Calculated properties

Calculations on orthorhombic Nd3AlGe3 (space group No. 63) with r2SCAN meta-GGA (remark: 4f moments left out) yield a magnetic moment of 0.00 μB/atom.

With HSE06 with r2SCAN's spin-orbit shift, we obtain for PtTeSe on WSeS a calculated energy gap of WSeS of 1.90 eV and a calculated energy gap of PtTeSe of 1.13 eV.

Calculations on hexagonal PtMo2Se2Te4 (space group No. 187) (ε_biax = -1% in the (0001) plane) with rev-vdW-DF2 yield a near-Fermi-level density of states (DOS, window half-width ≈ 0.2 eV) of 0.402 states/eV per atom, an E(ε) − E(0) of 2.175 meV atom⁻¹ and a mean in-plane stress σ_∥ (positive = tensile) of -1.298 GPa.

Calculations on beta-Li3PO4 with HSE06 hybrid DFT yield a calculated bandgap energy of 8.01 eV. When Li3PO4 (γ, Pnma) is measured, the band gap is 8.0 eV (single crystal).

With r2SCAN+rVV10, we obtain for a film of cubic NiSi2(111) on orthorhombic Fe3Al2Si4(010) a W_sep of 2.82 J m-2, a shortest nearest-neighbor distance across the interface of 2.29 Å and a work function of NiSi2 minus that of Fe3Al2Si4 of 0.621 eV.

Calculations on CsH2N (space group P1) with PBEsol+SOC yield a volume per atom of 18.5 Å3/atom.

Calculations on rhombohedral InB3N3P (space group No. 160) with DFT-LDA yield a hole effective mass (harmonic mean over directions) of 0.383 mₑ.

Calculations on BiRuTe (space group P21/c) with r2SCAN meta-GGA yield a Pugh's ratio B/G of 1.54, a longitudinal sound velocity v_L of 4.40 km/s, a transverse wave speed c_T of 2.60 km/s, an average elastic wave velocity v_m of 2.88 km/s, a Debye temperature T_D of 298 K and a minimum lattice thermal conductivity κ_min of 0.65 W/(m·K).

With r2SCAN meta-GGA, we obtain for cubic Mn3SnC (space group No. 221) an ε_2 at 3 eV excluding the intraband (Drude) term of 14 and an ε_2 at 5 eV excluding the intraband (Drude) term of 8.7.

With r2SCAN meta-GGA, we obtain for tetragonal La2Au3Zn4Sn (space group No. 115) a G of 19.3 GPa, a modulus of elasticity of 54.1 GPa, a negative ratio of transverse to axial strain of 0.40, a density of 9.82 g cm⁻³, a bulk modulus B of 89.3 GPa and an elastic anisotropy (universal index) of 0.98.

Calculations on orthorhombic Sr5Fe5O14 (space group No. 47) with r2SCAN+U yield a volume scaling exponent of the magnetic moment of 0.18 and a bulk modulus B of 151 GPa.

Calculations on orthorhombic AgIO3 (space group No. 29) (at the r2SCAN+rVV10 geometry) with PBEsol with ACBN0's U's yield a calculated bandgap energy of 3.14 eV. Experiment gives it a band gap of 3.4 eV (approximate value).